Computed values

- Pt6SnBi in I4mm: r2SCAN total magnetic moment 0.00 μB/formula unit
- CsRbLu2O4 in Pnma, orthorhombic: HSE06 total spin moment 0.00 μB per formula unit
- Ba2Pd2I in P63/mmc, hexagonal: r2SCAN+rVV10 total magnetic moment 0.00 μB/formula unit
- ZnBe3Te4 in I-42m: r2SCAN magnetic moment per formula unit 0.00 μB
- CrAs2 in Pa-3, cubic: r2SCAN (remark: another spin order may be lower) total magnetic moment per formula unit 2.94 μB
- Nb2WVO8 in Cmm2, orthorhombic: HSE06 (remark: not the ground state) magnetic moment per formula unit 2.93 μB
- As2FeAlO6 in R3m: HSE06 (remark: another spin order may be lower) magnetic moment 5.0 μB/formula unit
- PuRu in Pm-3m, cubic: PBEsol (remark: doubtful) net magnetic moment per formula unit 4.38 μB
- SrRh2Zn2 in I4/mmm: r2SCAN magnetic moment 0.00 μB/formula unit
- Zn3Ni13O16 in Pm-3n, cubic: r2SCAN+U total magnetic moment 0.00 μB/formula unit
- VNbO4 in I41md, tetragonal: PBEsol net magnetic moment 2.00 μB/formula unit
- K3MoO4 in Pmn21, orthorhombic: r2SCANh (remark: the magnetic order is undecided) magnetic moment 0.00 μB/formula unit
- MgBe2H6 in C2, monoclinic: r2SCANh net moment 0.00 μB/formula unit
- NaLiO in Cmce: r2SCAN+U total spin moment 0.00 μB/formula unit
- ThGa2Si2 in P63/mmc, hexagonal: r2SCAN magnetic moment per formula unit 0.00 μB
- Li2Mn2Hg13O3 in P-1, triclinic: r2SCAN net moment 0.00 μB/formula unit
- Ba5CAs2 in Pnma, orthorhombic: r2SCAN net moment 0.00 μB/formula unit
- Yb4Bi3O12 in P1, triclinic: r2SCAN total spin moment 0.00 μB/formula unit
- ScNiGa2 in Cmcm, orthorhombic: PBE net magnetic moment per formula unit 0.00 μB
- AlBiPo in R-3m, rhombohedral: r2SCAN+rVV10 magnetic moment per formula unit 0.00 μB
- Sr2YbNbO6 in P21/c: revPBE net moment per formula unit 1.0 μB
- BeGeF4 in P21/m, monoclinic: r2SCAN magnetic moment per formula unit 0.00 μB
- AlCr4Te4 in I4/m, tetragonal: r2SCAN total spin moment per formula unit 0.00 μB
- CsKTeBr4 in Pmmm, orthorhombic: r2SCAN total magnetic moment 0.00 μB/formula unit